Simulation summary

With r2SCAN+rVV10, we obtain for (CH3NH3)2NaRuBr6 (C2/m) a hole effective density of states (Nv) at room temperature of 1.3e+20 cm^-3, a ΔE to next VB (same spin) of 0.03 eV and a magnitude of the VBM offset between spin channels of 0.34 eV.